Computed values

Formula	Space group	Functional	Mean Sr Bader volume [Å^3]	Mean Au Bader volume [Å^3]	Mean Zn Bader volume [Å^3]
SrAu₃Zn₂	No. 191	r2SCAN meta-GGA	19.6	24.5	13.9